Task: estimate the PBEsol+SOC result for the (100) surface of U-Ni-Sn compound U₂Ni₂Sn [P4/mbm, No. 127] (6.7-Å-thick slab).
Answer: density of states within about 0.2 eV of the Fermi level 2.250 states/eV per atom, largest spin moment on one atom 1.032 μB and largest orbital moment on one atom, in size 1.101 μB

Q: What does PBEsol give for a sheet of NbMoS4?
A: The density of states within about 0.2 eV of the Fermi level is 0.523 states/eV per atom.